DFT results

r2SCAN with spin–orbit coupling gives HgZnSe2 (space group No. 122) (remark: The undoped crystal's own electrons and holes change the coefficient by 10 μV/K or more up to 10¹⁸ per cm³ at 600 K and up to 10¹⁹ at 900 K, and the second set's often at heavier doping and lower temperature too. Those values, of which some even have their sign reversed, hang on the gap, and on giving electrons and holes the same relaxation time. r2SCAN usually makes a gap too narrow. HSE06 gives these bands a gap of 0.92 eV) a 300 K thermoelectric power (TEP) without doping of -558 μV K⁻¹, a 600 K thermoelectric power (TEP) without doping of -271 μV K⁻¹ and a 900 K thermoelectric power (TEP) without doping of -179 μV K⁻¹.

r2SCAN+DMFT at 600 K with a fixed double counting, paramagnetic, from the conductivity under 0.5 eV gives Mn3Fe8Si5 (space group No. 221) a DMFT plasma frequency from the optical conductivity below 0.5 eV of 2.43 eV.

r2SCAN+rVV10 predicts that CaLa3Se4 (space group No. 221) has an average atomic basin volume of calcium from Bader analysis of 14.6 Å³, an average atomic basin volume of lanthanum from Bader analysis of 23.2 Å³ and an average atomic basin volume of selenium from Bader analysis of 34.2 Å³.

the Bethe-Salpeter equation (on r2SCAN's bands) predicts that BaPdP2O7 (space group C2/c) has a lowest singlet exciton binding energy from the Bethe–Salpeter equation of 2.495 eV, a first bright exciton energy above S1 of 1860 meV, an energy difference ΔE between the first non-dark singlet state and the lowest singlet state of 1670 meV, a total oscillator strength of the first bright excitonic transition of 0.21 per nm³, an oscillator strength of the first bright exciton along its strongest polarization direction of 0.6 per nm³ and an exciton singlet–triplet splitting of 872.2 meV.

r²SCAN gives LaSeS (space group No. 14) a total magnetic moment per atom of 0.00 Bohr magnetons per atom.

r2SCAN+DMFT at 600 K with a fixed double counting, paramagnetic predicts that LiMn2Hg (space group No. 225) (double counting: fixed, bands: r2scan, kelvin: 600) has a band gap of the paramagnetic state from DMFT of 0.0 eV, a largest PM-state long-lived site magnetic moment along one axis calculated with DMFT of 3.68 μB and a largest DMFT instantaneous local moment m_inst along the spin quantisation axis of 3.78 μB.

r2SCAN+rVV10 predicts that Cs4In2S5 (space group P-1) has a volume of 34.3 Å³ per atom.

r2SCAN+rVV10 gives C30H39N3O7 (space group No. 1) a volume of 8.8 Å³ per atom.

As measured, BiOF (zavaritskite, P4/nmm) has a density of 9.21 g/cm³ (calculated from X-ray cell). r²SCAN gives BiOF (space group P213) a theoretical density of 8.09 g cm⁻³, a ΔE vs. competing phases of 87 meV/atom and a cohesive energy per atom of 3.86 eV per atom.

r2SCAN+rVV10 shifted to the HSE06 gap predicts that La4AsN2Te2 (space group C2/m) has a computed absorption threshold measured from the band-gap energy of 0.04 eV, a photon energy at which the direct absorption coefficient reaches 10 μm⁻¹ of 0.93 eV, an α_direct at λ = 589 nm of 17 per μm and a theoretical maximum power conversion efficiency of a 0.5 μm thick solar cell from direct absorption of 23.3 %.

r²SCAN gives La2ZnO4 (space group No. 62) a Zn-site Vzz of 20.0 ×10²¹ V/m², a ηQ(Zn) of 0.23, a modulus of the zinc nuclear quadrupole coupling e²Qq/h of 59.0 MHz and a highest-frequency Zn NQR line of 17.5 MHz.

r²SCAN predicts that LaTiAsO2 (space group No. 63) (calculated at 300 K) (remark: metallic, and in good metals electrons carry most of the heat; the lattice part leaves out scattering by electrons, so may be too high) has an a-axis lattice thermal conductivity of a single 100 nm grain of 5.7 W m-1 K-1, a lattice thermal conductivity along the b axis within a single 100 nm grain of 4.3 W m-1 K-1 and a c-axis κph within one 100 nm crystallite of 5.0 W m-1 K-1.

r2SCAN+U predicts that ε-FeO(OH) (calculated at 600 K) has an a-axis phonon thermal conductivity κph of 7.8 W m-1 K-1, a κ_lat (b axis) of 4.8 W m-1 K-1 and a lattice thermal conductivity along the c axis of 5.9 W m-1 K-1.

r2SCAN+rVV10 predicts that Ba2YGaTe5 (space group No. 36) (remark: without LO-TO splitting) has a maximum zone-center phonon frequency (no LO-TO splitting) of 233 cm^-1.

r2SCAN+rVV10 gives hexagonal Be(0001) deposited on rhombohedral IrF3(0001) (remark: this method failed a lab check: work of separation) an ideal work of separation (W_sep) of 5.06 J/m2.

r²SCAN gives Y2O2Te (space group No. 70) a second-order elastic constant C44 of 33.1 GPa, a second-order elastic constant C55 of 67.1 GPa and a second-order elastic constant C66 of 37.6 GPa.